Formula & Space group & Functional & Result \\
\hline
TlCo(SO$_{4}$)$_{2}$ & C2/m, no. 12 & r²SCAN+U & shortest S–O distance 1.45 angstrom; shortest Co–O distance 1.97 angstrom; shortest Tl–O distance 2.96 angstrom \\
Mg5Au3In & P63/mcm & r2SCAN & shortest Mg–Au distance 2.67 angstrom; In–In nearest-neighbor distance 2.96 angstrom; Mg–Mg nearest-neighbor distance 2.96 angstrom \\
Y$_{3}$InP & Pnma, no. 62 & r²SCAN+rVV10 & shortest Y–P distance 2.68 angstrom; shortest Y–In distance 3.23 angstrom \\
Cs$_{2}$Er$_{2}$PaS$_{6}$ & C2/m, no. 12 & r²SCAN+rVV10 & shortest Er–S distance 2.72 angstrom; shortest Pa–S distance 2.74 angstrom; shortest Cs–S distance 3.48 angstrom \\
SrAg3Pd4O12 & Im-3 & r2SCAN & shortest Ag–O distance 2.04 angstrom; shortest Pd–O distance 2.04 angstrom; shortest Sr–O distance 2.70 angstrom \\
RbAgUSe$_{3}$ & Cmcm, no. 63 & r²SCAN+rVV10 & shortest Ag–Se distance 2.59 angstrom; shortest U–Se distance 2.87 angstrom; shortest Rb–Se distance 3.42 angstrom \\
Li2Ni3(P2O7)2 & P21/c & r²SCAN+U & shortest P–O distance 1.50 angstrom; shortest Li–O distance 1.92 angstrom; shortest Ni–O distance 2.03 angstrom \\
ScRhPdBi & F$\bar{4}$3m, no. 216 & r2SCAN & shortest Rh–Bi distance 2.87 angstrom; shortest Sc–Pd distance 2.87 angstrom; shortest Sc–Rh distance 2.87 angstrom \\
Y$_{2}$Pd$_{3}$Ag$_{2}$ & C2/m, no. 12 & r2SCAN & shortest Pd–Ag distance 2.76 angstrom; Pd–Pd nearest-neighbor distance 2.78 angstrom; shortest Y–Pd distance 2.84 angstrom \\
Pd$_{12}$CuSn$_{3}$ & P4/mmm, no. 123 & r2SCAN & shortest Pd–Cu distance 2.71 angstrom; Pd–Pd nearest-neighbor distance 2.71 angstrom; shortest Pd–Sn distance 2.78 angstrom \\
VPd$_{15}$Sn$_{4}$ & P4/mmm, no. 123 & r2SCAN & Pd–Pd nearest-neighbor distance 2.73 angstrom; shortest V–Pd distance 2.73 angstrom; shortest Pd–Sn distance 2.81 angstrom \\
LiTa2SbO8 & Cmmm & r2SCAN & shortest Ta–O distance 1.94 angstrom; shortest Sb–O distance 1.96 angstrom; shortest Li–O distance 2.10 angstrom \\
CoNi & P$\bar{3}$m1, no. 164 & r2SCAN & Co–Co nearest-neighbor distance 2.43 angstrom; Ni–Ni nearest-neighbor distance 2.47 angstrom \\
Y$_{2}$Pd$_{3}$Ga$_{9}$ & C2/c, no. 15 & r2SCAN & shortest Pd–Ga distance 2.57 angstrom; shortest Y–Ga distance 3.02 angstrom \\
K$_{2}$NaOCl & Amm2, no. 38 & r²SCAN+rVV10 & shortest Na–O distance 2.18 angstrom; shortest K–O distance 2.60 angstrom; shortest K–Cl distance 3.39 angstrom \\
Sc$_{4}$GeS$_{2}$ & Cmcm, no. 63 & r2SCAN & shortest Sc–S distance 2.50 angstrom; shortest Sc–Ge distance 2.70 angstrom \\
C$_{14}$H$_{15}$NO$_{2}$ & Aea2, no. 41 & r²SCAN+rVV10 & shortest H–N distance 1.01 angstrom; shortest C–H distance 1.08 angstrom; shortest C–O distance 1.36 angstrom; shortest C–N distance 1.39 angstrom \\
MgAgGa & I4mm, no. 107 & r2SCAN & shortest Mg–Ga distance 2.82 angstrom; shortest Mg–Ag distance 2.85 angstrom \\
C12H15N3O & P-1 & r²SCAN+rVV10 & shortest H–N distance 1.01 angstrom; shortest C–H distance 1.08 angstrom; shortest C–O distance 1.24 angstrom; shortest C–N distance 1.29 angstrom; C–C nearest-neighbor distance 1.39 angstrom \\
LaScPt$_{2}$ & R$\bar{3}$m, no. 166 & r2SCAN & shortest Sc–Pt distance 2.73 angstrom; shortest La–Pt distance 3.16 angstrom \\
Sc$_{6}$Mg$_{5}$Ag & Cmmm, no. 65 & r2SCAN & shortest Sc–Ag distance 3.00 angstrom; shortest Sc–Mg distance 3.05 angstrom \\
Y$_{2}$MgPt$_{2}$ & P4/mbm, no. 127 & r2SCAN & shortest Y–Pt distance 2.86 angstrom; shortest Mg–Pt distance 2.95 angstrom \\
Ag$_{2}$Zn$_{4}$Al$_{3}$ & C2/m, no. 12 & r2SCAN & Zn–Zn nearest-neighbor distance 2.53 angstrom; shortest Zn–Al distance 2.61 angstrom; shortest Ag–Zn distance 2.75 angstrom \\
ordered ScMg$_{1.5}$Zn$_{1.5}$ & R3m, no. 160 & r2SCAN & shortest Mg–Zn distance 2.75 angstrom; shortest Sc–Zn distance 2.75 angstrom; Mg–Mg nearest-neighbor distance 2.91 angstrom \\